Q: What does r²SCAN give for Ca2Ag4GaAl3 (P-4m2)?
A: The interband ε_2 at 0.5 eV is 88, the interband ε_2 at 0.75 eV is 45, the interband ε_2 at 1 eV is 24, the interband ε_2 at 1.25 eV is 19, the interband ε_2 at 1.5 eV is 16 and the interband ε_2 at 2 eV is 11.

Task: estimate the r²SCAN result for D022-ScAl3.
Answer: interband ε_2 at 0.5 eV 31, interband ε_2 at 0.75 eV 28, interband ε_2 at 1 eV 29, interband ε_2 at 1.25 eV 23, interband ε_2 at 1.5 eV 15 and interband ε_2 at 2 eV 15

Task: estimate the r²SCAN result for NpCoBeP2 (I-4m2).
Answer: interband ε_2 at 3 eV 11 and interband ε_2 at 5 eV 9.8

Q: What does r2SCAN+rVV10 give for LaInSnBi (Pmmm)?
A: The interband ε_2 at 3 eV is 13 and the interband ε_2 at 5 eV is 6.3.

Q: What does r²SCAN give for Sc4ZrIn (Pmmm)?
A: The interband ε_2 at 0.5 eV is 54, the interband ε_2 at 0.75 eV is 44, the interband ε_2 at 1 eV is 37, the interband ε_2 at 1.25 eV is 32, the interband ε_2 at 1.5 eV is 25 and the interband ε_2 at 2 eV is 18.

Q: What does r2SCAN+rVV10 give for PtRhTe3 (R-3m)?
A: The interband ε_2 at 0.5 eV is 66, the interband ε_2 at 0.75 eV is 38, the interband ε_2 at 1 eV is 22, the interband ε_2 at 1.25 eV is 19, the interband ε_2 at 1.5 eV is 20 and the interband ε_2 at 2 eV is 19.

Task: estimate the r²SCAN result for VRh3Zn2 (Cmmm).
Answer: interband ε_2 at 3 eV 25 and interband ε_2 at 5 eV 6.9

Q: What does r²SCAN give for Pd4Cu3Bi (P4/mmm)?
A: The interband ε_2 at 3 eV is 11 and the interband ε_2 at 5 eV is 6.1.

Task: estimate the r²SCAN result for Co7Ni9 (Pm-3m).
Answer: interband ε_2 at 0.5 eV 51, interband ε_2 at 0.75 eV 34, interband ε_2 at 1 eV 26, interband ε_2 at 1.25 eV 15, interband ε_2 at 1.5 eV 14 and interband ε_2 at 2 eV 16

Q: What does r²SCAN give for Au3ZnSb2 (I4/mmm)?
A: The interband ε_2 at 3 eV is 8.2 and the interband ε_2 at 5 eV is 4.0.

Task: estimate the r²SCAN result for CaAg4P2 (R-3m).
Answer: interband ε_2 at 3 eV 13 and interband ε_2 at 5 eV 7.8

Q: What does r²SCAN give for VNi6 (R-3m)?
A: The interband ε_2 at 0.5 eV is 134, the interband ε_2 at 0.75 eV is 123, the interband ε_2 at 1 eV is 87, the interband ε_2 at 1.25 eV is 57, the interband ε_2 at 1.5 eV is 47 and the interband ε_2 at 2 eV is 25.

Q: What does r²SCAN give for Sr2Pd4InGe3 (P-4m2)?
A: The interband ε_2 at 0.5 eV is 84, the interband ε_2 at 0.75 eV is 49, the interband ε_2 at 1 eV is 31, the interband ε_2 at 1.25 eV is 23, the interband ε_2 at 1.5 eV is 17 and the interband ε_2 at 2 eV is 11.

Task: estimate the r²SCAN result for Ca2Rh4AgSb3 (P-4m2).
Answer: interband ε_2 at 3 eV 9.1 and interband ε_2 at 5 eV 5.7

Q: What does r²SCAN give for Zr2NbPt (Ama2)?
A: The interband ε_2 at 3 eV is 13 and the interband ε_2 at 5 eV is 11.

Q: What does r²SCAN give for YPbH (P-6m2)?
A: The interband ε_2 at 3 eV is 19 and the interband ε_2 at 5 eV is 8.1.